First-principles data

r2SCAN with HSE06 band edges gives interstitial titanium in Ti₃O₃N₂ (Cmcm, orthorhombic) (remark: further charges may be stable) a trap level Et − Ev (4+/3+) of 1.84 eV, a trap depth Ec − Et (4+/3+) of 0.89 eV and a trap level Et − Ev (3+/2+) of 2.07 eV.
r2SCAN gives PtAs2 (Pa-3) a conduction-band density-of-states effective mass of 0.44 m₀, an effective DOS Nc (T = 300 K) of 7.4e+18 cm^-3, an energy distance from the lowest conduction band to the next of 0.00 eV, an effective hole mass of 0.21 m₀, a valence band DOS mass of 1.2 m₀ and an effective density of states in the valence band at 300 K of 3.5e+19 cm^-3.
r2SCAN+rVV10 predicts that bismuth tellurobromide (BiTeBr) (P3m1, trigonal) has a volume per atom of 35.1 A^3/atom.
r2SCAN shifted to the HSE06 gap predicts that CuGaZrS₃ (Cmcm, orthorhombic) has a na(589 nm) of 3.75, a refractive index at 589 nm for light polarized along b of 3.34 and a refractive index at 589 nm for light polarized along c of 3.84.
r2SCAN gives Ag₂CuPdF₆ (P2₁/c, monoclinic) a conduction-band density-of-states effective mass of 8.4 m₀, an effective DOS Nc (T = 300 K) of 6.1e+20 cm^-3, a spacing of the two lowest conduction bands in the spin channel of the CBM of 0.27 eV, an effective hole mass of 4.0 m₀, a valence band DOS mass of 5.4 m₀ and an effective density of states in the valence band at 300 K of 3.2e+20 cm^-3.
r2SCAN+rVV10 gives Nb₃Te₄(101̄0) [P6₃/m] on CaTiO₃(100) [Pnma] a minimum distance across the interface d_min of 1.91 Å and a potential step due to the interface dipole of -0.18 eV.
r2SCAN predicts that ScTiGa₂ (P4/mmm, tetragonal) has a Ti NQCC (absolute value) of 2.06 MHz, a highest-frequency Ti NQR line of 0.441 MHz, a zz component of the Ga electric-field-gradient tensor in its principal axis system of -9.56 ×10²¹ V/m², a Ga-site field-gradient asymmetry parameter of 0.02, a Ga NQCC (absolute value) of 39.5 MHz and a highest-frequency Ga NQR line of 19.8 MHz.
r2SCAN predicts that TiFeNi6 (P4/mmm) has a Re εr at 633 nm wavelength of -5.1 and an imaginary part of the dielectric function at 633 nm of 46.
r2SCAN + spin-orbit coupling predicts that lutetium oxysulfate (Lu₂O₂(SO₄)) (C2/c, monoclinic) has a valence-band spin splitting of 0.00 meV, a valence-band spin-splitting coefficient α of 0.00 eV Å, a spin-splitting energy ΔE (CB) of 0.00 meV and a CB spin-splitting coefficient α of 0.00 eV Å.
HSE06 predicts that CsYPuI₆ (P312, trigonal) has a calculated smallest valence-to-conduction band separation at the same k-point of 1.50 eV.
PBEsol with the coupling to phonons gives BeNbTe (Cmcm) a Sommerfeld coefficient of 11.24 mJ/(mol K²).
r2SCAN+rVV10 gives KCuS (Pnma, orthorhombic) a B/G of 4.53, a longitudinal sound velocity of 3.18 km/s, a S-wave velocity VS of 1.31 km/s, a Debye sound velocity vD of 1.49 km/s, a Debye temperature θD of 145 K and a κ_min of 0.35 W/(m K).
r2SCAN+rVV10 shifted to the HSE06 gap predicts that Th(C2O4)2·4H2O (C2/c) has a direct optical absorption onset E_onset at 1 μm⁻¹ of 5.48 eV, a calculated energy difference ΔE (absorption onset minus band gap) of 0.45 eV, a direct optical absorption onset E_onset at 10 μm⁻¹ of 6.11 eV, a direct-transition absorption coefficient α(589 nm) of 0.00 per μm and a theoretical maximum power conversion efficiency of a 0.5 μm thick solar cell from direct absorption of 0.0 %.
HSE06 + spin-orbit coupling gives p-type transport in MgNb₂O₄ (Pbcm, orthorhombic) a Seebeck coefficient S at T = 600 K and doping concentration 1e+18 cm⁻³ of 537 μV K⁻¹, a Seebeck coefficient S at T = 600 K and doping concentration 1e+19 cm⁻³ of 341 μV K⁻¹, a Seebeck coefficient S at T = 600 K and doping concentration 1e+20 cm⁻³ of 160 μV K⁻¹ and a Seebeck coefficient S at T = 600 K and doping concentration 1e+21 cm⁻³ of 51 μV K⁻¹.
PBEsol predicts that TiMoSiGe (Pmm2) has a lowest optical phonon frequency at Γ (imaginary shown as negative) of 81.00 1/cm, a λ of 0.326 and an average distance an electron travels between collisions at 300 K of 7.605 nm.
Experimentally, SiC (hexagonal, P63mc) has a mean surface energy of 3 J/m². r2SCAN gives the (101̄0) face of silicon carbide (SiC) (P6₃mc, hexagonal) (SiC (out of Si₅C₅) termination above Si₄C₄ (out of Si₅C₅) and Si₆C₆) a specific surface energy of 3.53 J m⁻².
r2SCAN predicts that HfCu₂Si₂ (I4/mmm, tetragonal) has a minimum Si–Si interatomic distance of 2.26 Å, a first-neighbor distance r(Cu–Si) of 2.33 Å and a first-neighbor distance r(Hf–Si) of 2.86 Å.
r2SCAN predicts that Ca3Mg2Pt3In (Amm2) has an imaginary part of the dielectric constant due to interband transitions at 3 eV of 7.9 and an imaginary part of the dielectric constant due to interband transitions at 5 eV of 4.1.
HSE06 predicts that LiMn₂F₇ (C2/c, monoclinic) has a calculated smallest valence-to-conduction band separation at the same k-point of 3.39 eV.
r2SCAN predicts that Pd8Al2Sb (C2/m) has a density of states at the Fermi level of 0.37 per eV per atom.
Experimentally, RhSbTe (pyrite type) has a density of 8.96 g/cm³ (298 K, X-ray density). r2SCAN gives RhSbTe (Pca2₁, orthorhombic) an energy above the ground-state hull of 0.0 meV atom⁻¹, a cohesive energy (E_coh) of 3.98 eV atom⁻¹, a crystal density of 8.72 g/cm³ and an energy of formation including the spin-orbit interaction of -0.551 eV atom⁻¹.
r2SCAN+rVV10 predicts that Cs₂CdI₃Cl (Immm, orthorhombic) has a zz component of the Cs electric-field-gradient tensor in its principal axis system of 0.23 ×10²¹ V/m², a Cs-site field-gradient asymmetry parameter of 0.27, a Cs NQCC (absolute value) of 0.019 MHz, a highest-frequency Cs NQR line of 0.004 MHz, a zz component of the Cd electric-field-gradient tensor in its principal axis system of -2.17 ×10²¹ V/m² and a Cd-site field-gradient asymmetry parameter of 0.42.
r2SCAN gives Ag₃MnCr₂Se₆ (C2/m, monoclinic) an elastic stiffness C11 of 117 GPa, an elastic stiffness C12 of 48.6 GPa, an elastic stiffness C13 of 57.6 GPa, an elastic stiffness C22 of 117 GPa, an elastic stiffness C23 of 60.1 GPa and an elastic stiffness C33 of 101 GPa.
r2SCAN+rVV10 gives C₇H₁₂N₄O₃S (P2₁, monoclinic) a volume per atom of 9.0 A^3/atom.